| Crystal | Space group | Method | Result |
|---|---|---|---|
| Tl3BSe2S | P21/m | r2SCAN+rVV10 | conventional cell volume (Z = 2) 370.2 Å³ |
| trigonal CaLa₂Te₃ | P-3m1 | HSE06 | conventional cell volume (Z = 1) 200.1 Å³ |
| tetragonal Fe₂Co₃IrSi₂ | P-4m2 | r²SCAN | conventional cell volume 93.68 Å³; number of formula units Z 1 |
| tetragonal Y₂TiPt₃Al₄ | P-4m2 | r²SCAN | conventional cell volume (10 atoms) 186.5 Å³ |